Simulation summary

| Formula | Space group | Theory | Result |
|---|---|---|---|
| orthorhombic M-type LaFe12O19 | - | r2SCAN+U | μ_0M_s 0.71 T; P(EF) 100 % |
| Mg4NiO4(OH)2 | P-3m1, #164 | r2SCAN+U+rVV10 | μ_0M_s 0.21 T |